First-principles data

At the HSE12s+SOC level, tetragonal MoZn₂Ga in P4/mmm shows an electronic density of states near the Fermi level (within about 0.2 eV) of 0.484 states/eV per atom and a ⟨v_F⟩ of 4.531 10⁵ m/s. At the Boltzmann equation in r²SCAN+U level, triclinic BiNiO₃ (temperature: 300) (remark: without scattering by spins) shows a mean phonon thermal conductivity κ_ph at 300 K calculated using r2SCAN with a Hubbard U correction of 3.23 W m-1 K-1, a κ_lat along the lowest-conductivity axis (T = 300 K, BTE, r²SCAN+U) of 2.66 W m-1 K-1 and a lattice thermal conductivity anisotropy κ_max/κ_min at 300 K (r2SCAN+U, BTE) of 1.47.